Calculated properties

compound  space group  system  experiment  theory  remark  result
Rb2S3  Cmc21  -  -  r2SCAN and r2SCAN+rVV10  signs depend on the cell's orientation  electronic EO coefficient r33^el 11.3 pm/V; electronic EO coefficient r51^el 7.38 pm/V; electronic EO coefficient r13^el 5.99 pm/V; electronic EO coefficient r42^el 1.27 pm/V; electronic EO coefficient r23^el 1.42 pm/V
I41/amd TiO2(101) on Fd-3m Gd2Sn2O7(110)  -  -  -  r2SCAN+rVV10 with HSE06 band edges  4f levels left out  valence band offset ΔEv (positive if lower in the substrate) -0.04 eV; conduction band offset ΔEc (positive if lower in the substrate) -1.00 eV
Cu3RhMg4  P4/mmm, no. 123  -  -  r2SCAN  metallic, and in good metals electrons carry most of the heat  carrier thermal conductivity at 300 K according to the Wiedemann–Franz law 91 W/(m·K); B/G 2.59; P-wave velocity VP 4.96 km/s; transverse sound velocity 2.50 km/s; average sound speed v_avg 2.81 km/s; Debye temperature TD 339 K; κ_min 0.91 W/(m·K)
Bi2Sc2K2Se  I4/mmm, no. 139  -  -  r2SCAN  -  average DOS within approximately ±0.4 eV of the Fermi level 0.247 states/eV per atom
periclase (MgO)  -  temperature: 300, grain: 20  thermal conductivity 37.7 W/(m K) (298 K)  r2SCAN  -  κL along the highest-κ direction at 300 K (r2SCAN, BTE) 58.26 W/(m·K); directionally averaged lattice thermal conductivity κl at 300 K for a monoisotopic composition (Peierls–Boltzmann equation, r2SCAN) 66.48 W/(m·K); r2SCAN BTE 4ph share of heat-carrying phonon scattering at T = 300 K 10.1 %; phonon MFP at 50% of cumulative κL at 300 K from the Boltzmann transport equation with r2SCAN 43.5 nm; a-axis lattice thermal conductivity at 300 K (r2SCAN, phonon BTE) 58.26 W/(m·K); BTE-calculated b-direction phonon thermal conductivity κph at 300 K in r2SCAN 58.26 W/(m·K)
Ag2Mg2Ba  I4/mmm, no. 139  -  -  r2SCAN  metallic, and in good metals electrons carry most of the heat  B/G 2.68; P-wave velocity VP 3.39 km/s; transverse sound velocity 1.69 km/s; average sound speed v_avg 1.90 km/s; Debye temperature TD 189 K; κ_min 0.42 W/(m·K)
AlBiO3  Pcca, no. 54  -  -  r2SCAN  -  calculated Eg^dir (with SOC) 2.62 eV
Ba2TeS  P4/mmm, no. 123  -  -  r2SCAN+rVV10  -  density-of-states mass of conduction electrons 0.54 mₑ; effective density of states in the conduction band at 300 K 1e+19 per cm³; splitting between the lowest and second-lowest conduction bands 0.00 eV; hole mass 0.66 mₑ; density of states effective mass of holes 1.4 mₑ; NV (300 K) 4.3e+19 per cm³
a-SiO2/4H-SiC(11-20) interface  -  -  the interface of SiO2 with SiC (4H): valence band offset 2.9 eV (SiC's edge is the higher, (0001) face, internal photoemission)  r2SCAN with HSE06 band edges  a learned potential made the glass; this method missed its lab check  ΔEv (barrier for holes from the semiconductor into the insulator) 1.90 eV; internal photoemission barrier 4.66 eV
CdSe  I4/m, no. 87  -  -  PBEsol  -  lowest ω_opt(Γ) (< 0 if imaginary) 27.63 cm-1
(104)-oriented ZnCdSb4 surface  P4_1, no. 76  -  -  r2SCAN+rVV10  may be polar  specific surface energy 0.54 J m-2
AgLa2P2O  C2/m, no. 12  C atom occupying an O lattice site  -  r2SCAN with HSE06 band edges  further charges may be stable  zero-phonon transition energy for electron capture by the q = -1 defect 0.40 eV; reorganization energy for electron capture by the q = -1 defect 0.21 eV; mean phonon energy Eph for capture of an electron by the -1 charge state 27 meV; Huang–Rhys factor S (lower bound, electron capture, q = -1) 8.0; classical electron capture barrier ΔEb (initial charge -1) 0.04 eV
GaBa3As3  Cmce, no. 64  -  -  r2SCAN+rVV10  -  centre of gravity of the occupied As 4s states with respect to the top of the valence band -9.54 eV; As 4p PDOS per atom integrated over occupied states 4.5; centre of gravity of the occupied As 4p states with respect to the top of the valence band -1.33 eV
SnMgAg2S4  I-4, no. 82  -  -  r2SCAN  -  band gap pressure coefficient 22.9 meV/GPa; calculated volumetric deformation potential of the energy gap -1.30 eV; calculated slope of the minimum direct gap vs. ln(V/V0) -1.30 eV; incompressibility K 56.7 GPa
SnGaCa  P6_3/mmc, no. 194  under 2 GPa pressure  -  HSE06  -  calculated energy band gap 0.00 eV
VNbGeC  P-3m1, no. 164  -  -  r2SCAN  -  unscreened plasma frequency 4.30 eV; root-mean-square Fermi velocity 4.23 ×10⁵ m/s; resistivity–mean free path product (ρλ) 13.3 ×10⁻¹⁶ Ω m²; smallest principal plasma frequency 3.72 eV; ħω_p (max) 4.56 eV; resistivity–mean free path product along the best axis 11.9 ×10⁻¹⁶ Ω m²